According to MACE-MPA-0 (machine-learned potential), monoclinic Ru2PtNiGe4 (Pm, monoclinic) has a conventional cell volume of 244.6 Å³ and a number of formula units Z of 2.

According to PET-OMAD-S (machine-learned potential), Ga2PSb (P-4m2) has a conventional cell volume of 96.03 Å³, a number of atoms in the cell of 4 and a volume per atom of 24.01 Å³.

At the MS2 level, BiTeCl (P63mc) shows a conventional cell volume (6 atoms) of 206.2 Å³ and a volume per atom of 34.37 Å³.

According to DFT-r2SCAN, orthorhombic La2CoSn4 (Amm2, orthorhombic) has a conventional cell volume (14 atoms) of 371.8 Å³ and a volume per atom of 26.56 Å³.

At the PBE+D3(BJ) level, trigonal WSSe (P3m1, trigonal) shows a conventional cell volume (Z = 4) of 222.8 Å³.

According to DFT-r2SCAN, AlB2-type TaB2 (P6/mmm) has a conventional cell volume (Z = 1) of 27.43 Å³.

At the DFT-PBEsol level, cubic YMo4Cu3O12 (Im-3, cubic) shows a conventional cell volume of 421.4 Å³ and a number of atoms in the cell of 40.

At the DFT-PBEsol level, tetragonal GeSi2 (I-4m2, tetragonal) shows a conventional cell volume of 251.9 Å³ and a number of atoms in the cell of 12.

At the DFT-PBE level, rhombohedral InGaN2 (R3m, rhombohedral) shows a conventional cell volume (hexagonal axes) of 168.8 Å³ and a number of formula units Z of 3.

According to DFT (LDA), monoclinic Cs3Rb5S4 (Pm, monoclinic) has a conventional cell volume of 402.9 Å³, a number of atoms in the cell of 12 and a volume per atom of 33.57 Å³.

According to r2SCAN+rVV10, monoclinic BaPt2Sb2 (C2/m, monoclinic) has a conventional cell volume (10 atoms) of 251.2 Å³.

At the DFT-PBEsol level, orthorhombic Cs2AgBi (Cmcm, orthorhombic) shows a conventional cell volume (16 atoms) of 665.0 Å³.